Computed values

D019 lanthanum trialuminide / revPBE+D3 / cell volume 169.1 Å³ / number of atoms in the cell 8